Computed values

crystal & space group & method & result \\
\hline
La3NiZn2 & Pnma & DFT-r2SCAN & energy above the convex hull 13 meV/atom; cohesive energy of the solid 3.53 eV atom⁻¹; density of states at the Fermi energy 0.81 per eV per atom; bare Sommerfeld coefficient 11.46 mJ/(mol K²); crystallographic density D$_{x}$ 6.63 g cm⁻³ \\
Ag11In9 & P2/m & DFT-r2SCAN & energy above the convex hull 8 meV/atom; cohesive energy of the solid 2.71 eV atom⁻¹; density of states at the Fermi energy 0.26 per eV per atom; bare Sommerfeld coefficient 12.2 mJ/(mol K²); crystallographic density D$_{x}$ 8.89 g cm⁻³ \\
ScZn2Si & P4/mmm & DFT-r2SCAN & energy above the convex hull 60 meV/atom; cohesive energy of the solid 3.31 eV atom⁻¹; density of states at the Fermi energy 0.25 per eV per atom; bare Sommerfeld coefficient 2.32 mJ/(mol K²); crystallographic density D$_{x}$ 5.40 g cm⁻³ \\
Ti$_{3}$C$_{2}$Bi & P6$_{3}$/mmc & DFT-r2SCAN & energy above the convex hull 53 meV/atom; cohesive energy of the solid 6.00 eV atom⁻¹; density of states at the Fermi energy 0.49 per eV per atom; bare Sommerfeld coefficient 6.96 mJ/(mol K²); crystallographic density D$_{x}$ 7.48 g cm⁻³; heat of formation with spin-orbit effects included -0.722 eV atom⁻¹ \\
Al$_{6}$Ag$_{6}$Y & Immm & DFT-r2SCAN & energy above the convex hull 8 meV/atom; cohesive energy of the solid 3.49 eV atom⁻¹; density of states at the Fermi energy 0.27 per eV per atom; bare Sommerfeld coefficient 8.3 mJ/(mol K²); crystallographic density D$_{x}$ 6.62 g cm⁻³ \\
Ni$_{5}$CoSc$_{6}$ & Cmmm & DFT-r2SCAN & energy above the convex hull 6 meV/atom; cohesive energy of the solid 4.78 eV atom⁻¹; density of states at the Fermi energy 0.52 per eV per atom; bare Sommerfeld coefficient 14.5 mJ/(mol K²); crystallographic density D$_{x}$ 5.51 g cm⁻³ \\
Sc$_{4}$Ca$_{2}$As$_{3}$O$_{2}$ & I4/mmm & DFT-r2SCAN & energy above the convex hull 21 meV/atom; cohesive energy of the solid 5.22 eV atom⁻¹; density of states at the Fermi energy 0.39 per eV per atom; bare Sommerfeld coefficient 10.0 mJ/(mol K²); crystallographic density D$_{x}$ 4.15 g cm⁻³ \\
Rh$_{7}$Ni$_{2}$Y$_{3}$ & R$\bar{3}$m & DFT-r2SCAN & energy above the convex hull 1 meV/atom; cohesive energy of the solid 5.56 eV atom⁻¹; density of states at the Fermi energy 0.75 per eV per atom; bare Sommerfeld coefficient 21.2 mJ/(mol K²); crystallographic density D$_{x}$ 9.28 g cm⁻³ \\